Task: estimate the r²SCAN+rVV10 result for Sr2LaInO [P4/mmm].
Answer: worst-axis ρ_0λ 312 ×10⁻¹⁶ Ω m²

Q: What does DFT-r2SCAN give for CrCo5Ir6 [Immm]?
A: The worst-axis ρ_0λ is 8.60 ×10⁻¹⁶ Ω m² and the transport spin polarization P_t is -12 %.

Q: What does DFT-r2SCAN give for PtCuAgAu [P4mm]?
A: The worst-axis ρ_0λ is 14.3 ×10⁻¹⁶ Ω m².

Task: estimate the DFT-r2SCAN result for Ca4Al3Ge [Pmm2].
Answer: worst-axis ρ_0λ 41.8 ×10⁻¹⁶ Ω m²

Q: What does DFT-r2SCAN give for Y5Sc5Si6 [Amm2]?
A: The worst-axis ρ_0λ is 43.6 ×10⁻¹⁶ Ω m² and the transport spin polarization P_t is 25 %.

Task: estimate the DFT-r2SCAN result for Zn6Ga2Al [C2/m].
Answer: worst-axis ρ_0λ 12.7 ×10⁻¹⁶ Ω m²

Task: estimate the DFT-r2SCAN result for SrMoCoP2 [I-4m2].
Answer: worst-axis ρ_0λ 57.0 ×10⁻¹⁶ Ω m²

Task: estimate the DFT-r2SCAN result for Nb5W4Rh [P4/mmm].
Answer: worst-axis ρ_0λ 16.5 ×10⁻¹⁶ Ω m²

Task: estimate the DFT-r2SCAN result for TaMnGaC [P63mc].
Answer: worst-axis ρ_0λ 128 ×10⁻¹⁶ Ω m²